| formula | symmetry | theory | remark | result |
|---|---|---|---|---|
| cubic Ni3Zn | Pm-3m, no. 221 | r2SCAN | - | maximum on-site magnetic moment 0.54 μB; saturation magnetization 0.39 T; magnitude of the spin polarization at the Fermi level 57 %; ferromagnetic stabilization energy relative to the lowest competing magnetic order 49 meV per magnetic atom |
| monoclinic Ca3GdCuPd11O16 | Cm, no. 8 | r2SCAN | the magnetic order is undecided | maximum on-site magnetic moment 6.89 μB; saturation magnetization 0.21 T; magnitude of the spin polarization at the Fermi level 2 % |
| monoclinic Rb6MnInO6 | P2/m, no. 10 | r²SCAN+U | - | maximum on-site magnetic moment 3.19 μB; saturation magnetization 0.00 T; ferromagnetic stabilization energy relative to the lowest competing magnetic order -18 meV per magnetic atom |
| CdFe2Mo2O10 | P21/c | r²SCAN+U | - | maximum on-site magnetic moment 3.89 μB; saturation magnetization 0.00 T; ferromagnetic stabilization energy relative to the lowest competing magnetic order -166 meV per magnetic atom |